{"compound": "Si2As2O7", "space_group": "P-1", "method": "r2SCAN+rVV10", "hole mass (at 4° from a) [m_e]": 3.3, "hole mass (at 14° from the normal to the ac plane) [m_e]": 15, "hole mass (at 15° from the normal to the ab plane) [m_e]": 29}
{"compound": "triclinic Gd7Ti8O26", "space_group": "P1", "method": "r2SCAN+U", "hole mass (along b) [m_e]": 10}